Compound	Space group	Case	measured	Theory	Remark	Result
cesium strontium arsenide CsSr2As	#166	-	-	r2SCAN+rVV10, harmonic	-	ratio of the lowest phonon gap's upper edge to its lower (1 if there is no gap) by r2SCAN 1.17; zero-point energy by r2SCAN 16.0 meV per atom; vibrational entropy at 298 K by r2SCAN 209.2 J/(mol K)
BeGeN2	Pna21	-	-	r2SCAN, harmonic	-	ratio of the lowest phonon gap's upper edge to its lower (1 if there is no gap) by r2SCAN 1.24; zero-point energy by r2SCAN 101.4 meV per atom; vibrational entropy at 298 K by r2SCAN 40.8 J/(mol K)
intermetallic La3Pd4Zn4	#71	-	-	r2SCAN, harmonic	-	ratio of the lowest phonon gap's upper edge to its lower (1 if there is no gap) by r2SCAN 1; zero-point energy by r2SCAN 20.2 meV per atom; vibrational entropy at 298 K by r2SCAN 481 J/(mol K)
hafnium zirconium oxide Hf3ZrO8	#121	-	-	r2SCAN, harmonic	-	ratio of the lowest phonon gap's upper edge to its lower (1 if there is no gap) by r2SCAN 1; zero-point energy by r2SCAN 67.0 meV per atom; vibrational entropy at 298 K by r2SCAN 244 J/(mol K)
HfTiN	Cmmm	-	-	r2SCAN, harmonic	-	ratio of the lowest phonon gap's upper edge to its lower (1 if there is no gap) by r2SCAN 1.05; zero-point energy by r2SCAN 57.0 meV per atom; vibrational entropy at 298 K by r2SCAN 67.5 J/(mol K)
Ta2Al4C5	R-3m	-	-	r2SCAN, harmonic	-	ratio of the lowest phonon gap's upper edge to its lower (1 if there is no gap) by r2SCAN 1.07; zero-point energy by r2SCAN 82.4 meV per atom; vibrational entropy at 298 K by r2SCAN 173 J/(mol K)
AgCl	P63/mmc	-	AgCl (chlorargyrite, Fm-3m): standard entropy 96.2 J/(mol K) (298.15 K)	r2SCAN, harmonic	-	ratio of the lowest phonon gap's upper edge to its lower (1 if there is no gap) by r2SCAN 1; zero-point energy by r2SCAN 18.2 meV per atom; vibrational entropy at 298 K by r2SCAN 96.8 J/(mol K)
TiNi2ZnLi2O6	#12	-	-	harmonic phonons (r2SCAN, with PBEsol+U's Born charges)	-	ratio of the lowest phonon gap's upper edge to its lower (1 if there is no gap) by r2SCAN 1; zero-point energy by r2SCAN 63.7 meV per atom; vibrational entropy at 298 K by r2SCAN 215 J/(mol K); harmonic heat capacity at 298 K by r2SCAN 235 J/(mol K); harmonic heat capacity per volume at 298 K by r2SCAN 3.65 MJ/(m³·K)
nickel germanide Ni3Ge2	#59	-	-	r2SCAN, harmonic	-	ratio of the lowest phonon gap's upper edge to its lower (1 if there is no gap) by r2SCAN 1; zero-point energy by r2SCAN 33.2 meV per atom; vibrational entropy at 298 K by r2SCAN 159.5 J/(mol K)
CuAu-ordered AlCuSe2	#115	-	-	r2SCAN, harmonic	-	ratio of the lowest phonon gap's upper edge to its lower (1 if there is no gap) by r2SCAN 1.48; zero-point energy by r2SCAN 34.7 meV per atom; vibrational entropy at 298 K by r2SCAN 132.8 J/(mol K)
Ag4CuI5	I-4	element: Ag	-	r2SCAN+rVV10, harmonic	-	ratio of the lowest phonon gap's upper edge to its lower (1 if there is no gap) by r2SCAN 1.09; zero-point energy by r2SCAN 15.3 meV per atom; vibrational entropy at 298 K by r2SCAN 541 J/(mol K); mean frequency of Ag's vibrations by r2SCAN 68 cm⁻¹; mean force constant of Ag by r2SCAN 41 N/m; root-mean-square displacement of Ag along one axis at 0 K by r2SCAN 0.063 Å
chromium aluminum germanide Cr3Al2Ge4	#43	-	-	r2SCAN, harmonic	-	ratio of the lowest phonon gap's upper edge to its lower (1 if there is no gap) by r2SCAN 1.04; zero-point energy by r2SCAN 37.2 meV per atom; vibrational entropy at 298 K by r2SCAN 260.1 J/(mol K)
BiSb7O19	#7	-	-	r2SCAN, harmonic	-	ratio of the lowest phonon gap's upper edge to its lower (1 if there is no gap) by r2SCAN 1; zero-point energy by r2SCAN 72.9 meV per atom; vibrational entropy at 298 K by r2SCAN 483 J/(mol K)
hafnium vanadium silicide HfVSi	#129	-	-	r2SCAN, harmonic	-	ratio of the lowest phonon gap's upper edge to its lower (1 if there is no gap) by r2SCAN 1.08; zero-point energy by r2SCAN 45.6 meV per atom; vibrational entropy at 298 K by r2SCAN 76.2 J/(mol K)
SrLaGa3O7	Cmm2	-	-	r2SCAN, harmonic	-	ratio of the lowest phonon gap's upper edge to its lower (1 if there is no gap) by r2SCAN 1.07; zero-point energy by r2SCAN 62.6 meV per atom; vibrational entropy at 298 K by r2SCAN 270 J/(mol K)
PbBAsO5	#144	element: Pb	-	r2SCAN, harmonic	-	ratio of the lowest phonon gap's upper edge to its lower (1 if there is no gap) by r2SCAN 1.02; zero-point energy by r2SCAN 83.8 meV per atom; vibrational entropy at 298 K by r2SCAN 164.0 J/(mol K); mean frequency of Pb's vibrations by r2SCAN 68 cm⁻¹; mean force constant of Pb by r2SCAN 77 N/m; root-mean-square displacement of Pb along one axis at 0 K by r2SCAN 0.0372 Å
As2Te2Se	#166	-	-	r2SCAN+rVV10, harmonic	relaxed again to a volume 8% larger than its try's	ratio of the lowest phonon gap's upper edge to its lower (1 if there is no gap) by r2SCAN 1; zero-point energy by r2SCAN 20.5 meV per atom; vibrational entropy at 298 K by r2SCAN 217.0 J/(mol K)
Y2Zn15Ga2	R-3m	-	-	r2SCAN, harmonic	-	ratio of the lowest phonon gap's upper edge to its lower (1 if there is no gap) by r2SCAN 1; zero-point energy by r2SCAN 25.8 meV per atom; vibrational entropy at 298 K by r2SCAN 707 J/(mol K)
AcAsS	#11	-	-	r2SCAN, harmonic	-	ratio of the lowest phonon gap's upper edge to its lower (1 if there is no gap) by r2SCAN 1.12; zero-point energy by r2SCAN 28.1 meV per atom; vibrational entropy at 298 K by r2SCAN 109.5 J/(mol K)
silver palladium oxide Ag2Pd2O7	#227	-	-	r2SCAN, harmonic	-	ratio of the lowest phonon gap's upper edge to its lower (1 if there is no gap) by r2SCAN 1.15; zero-point energy by r2SCAN 64.5 meV per atom; vibrational entropy at 298 K by r2SCAN 217 J/(mol K)
cesium manganese telluride Cs2MnTe2	#72	-	-	harmonic phonons (r2SCAN+rVV10, with PBEsol+U's Born charges)	-	ratio of the lowest phonon gap's upper edge to its lower (1 if there is no gap) by r2SCAN 1.27; zero-point energy by r2SCAN 15.8 meV per atom; vibrational entropy at 298 K by r2SCAN 259.5 J/(mol K); harmonic heat capacity at 298 K by r2SCAN 122.5 J/(mol K)
Sc4MgB4ON2	P-3m1	-	-	r2SCAN, harmonic	-	ratio of the lowest phonon gap's upper edge to its lower (1 if there is no gap) by r2SCAN 1; zero-point energy by r2SCAN 80.0 meV per atom; vibrational entropy at 298 K by r2SCAN 160 J/(mol K)
SiB2O5	#55	-	-	r2SCAN, harmonic	-	ratio of the lowest phonon gap's upper edge to its lower (1 if there is no gap) by r2SCAN 1.05; zero-point energy by r2SCAN 121.4 meV per atom; vibrational entropy at 298 K by r2SCAN 63.2 J/(mol K)
Y2Hf3N6	C2/m	-	-	r2SCAN, harmonic	-	ratio of the lowest phonon gap's upper edge to its lower (1 if there is no gap) by r2SCAN 1; zero-point energy by r2SCAN 62.6 meV per atom; vibrational entropy at 298 K by r2SCAN 231 J/(mol K)